Crystal  Space group  Theory  Result
In4GaN2Sb3  R3m  HSE12s  unit cell volume (hexagonal axes) 747.5 Å³; number of formula units Z 3; volume per atom 24.92 Å³
scandium iridium molybdenum oxide ScIrMo2O8  C2/m  r2SCAN+U  unit-cell volume (24 atoms) 271.4 Å³